DFT results

Within LDA, CdZn4S4Se (I-4m2, No. 119) is found to have a lowest optical phonon at the zone centre (negative if imaginary) of 52.08 cm⁻¹.

Within HSE06, cubic WO3 (sheared by +6.75% between the [001] and [110] axes) (remark: doubtful) is found to have a lowest optical phonon at the zone centre (negative if imaginary) of -355.5 cm⁻¹.

Within PET-OMat-S (machine-learned potential), IrPdSi (iridium palladium silicide) (F-43m, No. 216) is found to have a lowest optical phonon at the zone centre (negative if imaginary) of 196.6 cm⁻¹.

ordered Mg0.25Zn0.75Se (R3m, No. 160) was studied in r2SCAN, where its lowest optical phonon at the zone centre (negative if imaginary) equals 40.47 cm⁻¹.

Cd2ZnS3 (P63mc) was studied in Stillinger-Weber (force field), where its lowest optical phonon at the zone centre (negative if imaginary) equals 41.14 cm⁻¹.

Within PET-OMat-S (machine-learned potential), Li2MgCoN2 (lithium magnesium cobalt nitride) (R3m, No. 160) (remark: not the ground state) is found to have a lowest optical phonon at the zone centre (negative if imaginary) of 207.3 cm⁻¹.

Within PBEsol, B19 MoIr (Pmma) (+2% biaxial strain in the (001) plane, other dimensions held) (remark: doubtful: differences from other cells or methods may come from unequal k-meshes, smearings or other settings) is found to have a lowest optical phonon at the zone centre (negative if imaginary) of 79.86 cm⁻¹.

Within r2SCAN, K2HgSiSe4 (I-42m) (+2.4% uniaxial strain along [001]) is found to have a lowest optical phonon at the zone centre (negative if imaginary) of 33.02 cm⁻¹, a mean electronic relative permittivity of 5.211, a long-wavelength refractive index (mean over directions) of 2.283 and a birefringence (extraordinary less ordinary index) of 0.480.

Within r2SCAN, Al3N2P (Imm2) (-0.8% biaxial strain in the (001) plane) is found to have a lowest optical phonon at the zone centre (negative if imaginary) of 195.1 cm⁻¹.

LiZn2InO4 (lithium zinc indium oxide) (I-42m, No. 121) was studied in HSE06, where its lowest optical phonon at the zone centre (negative if imaginary) equals 132.3 cm⁻¹.

1T-VS2 (P-3m1, No. 164) was studied in LDA, where its lowest optical phonon at the zone centre (negative if imaginary) equals 267.8 cm⁻¹.

ScPd2ZnGa2 (P-3m1) was studied in PET-OMat-S (machine-learned potential), where its lowest optical phonon at the zone centre (negative if imaginary) equals 44.19 cm⁻¹.

Within PBEsol, FrTl2NbS4 (I-42m) (-0.8% uniaxial strain along [110]) is found to have a lowest optical phonon at the zone centre (negative if imaginary) of 24.43 cm⁻¹, a mean electronic relative permittivity of 5.838 and a long-wavelength refractive index (mean over directions) of 2.416.

YScCu2Te4 (P2/m) was studied in optB88-vdW, where its lowest optical phonon at the zone centre (negative if imaginary) equals 53.21 cm⁻¹.

GeSi6C (R3m) (at 15 GPa) was studied in SevenNet-0 (machine-learned potential), where its lowest optical phonon at the zone centre (negative if imaginary) equals 67.36 cm⁻¹.

GaIn2As2Sb (P3m1, No. 156) was studied in PBEsol, where its lowest optical phonon at the zone centre (negative if imaginary) equals 32.82 cm⁻¹, its mean lattice thermal conductivity at 300 K equals 7.573 W/(m K), its lattice thermal conductivity across the c axis at 300 K equals 7.957 W/(m K), its lattice thermal conductivity along the c axis at 300 K equals 6.806 W/(m K) and its mean lattice thermal conductivity at 300 K with a single isotope of each element equals 7.605 W/(m K).

Within MACE-MPA-0 (machine-learned potential), V3InO6 (vanadium indium oxide) (R3, No. 146) is found to have a lowest optical phonon at the zone centre (negative if imaginary) of 133.5 cm⁻¹.

ordered Ge0.625Si0.375 (Pm, No. 6) ((001) in-plane biaxial strain of +3.6%, no out-of-plane cell relaxation) was studied in GFN1-xTB (tight binding), where its lowest optical phonon at the zone centre (negative if imaginary) equals 60.73 cm⁻¹.

NiAs-type ScTe ((11-20) in-plane biaxial strain of +2%, no out-of-plane cell relaxation) was studied in PBEsol, where its lowest optical phonon at the zone centre (negative if imaginary) equals 111.4 cm⁻¹.

Ba2LaTaO6 (barium lanthanum tantalum oxide) (R-3, No. 148) was studied in MACE-MPA-0+D3(BJ) (machine-learned potential), where its lowest optical phonon at the zone centre (negative if imaginary) equals 27.75 cm⁻¹.

Cs3FBr2 (P-3m1, No. 164) was studied in PBEsol, where its lowest optical phonon at the zone centre (negative if imaginary) equals 36.15 cm⁻¹, its mean electronic relative permittivity equals 2.672, its long-wavelength refractive index (mean over directions) equals 1.635 and its birefringence (extraordinary less ordinary index) equals 0.022.

Within r2SCAN, Nb2CrMn (Fm-3m) (-2% uniaxial strain along [001]) is found to have a lowest optical phonon at the zone centre (negative if imaginary) of 233.1 cm⁻¹.

HgZnS2 (R3m) was studied in PET-OMAD-S (machine-learned potential), where its lowest optical phonon at the zone centre (negative if imaginary) equals 39.96 cm⁻¹.

Within HSE06, intermetallic Pt3Ag2 (P-3m1, No. 164) is found to have a lowest optical phonon at the zone centre (negative if imaginary) of 31.70 cm⁻¹.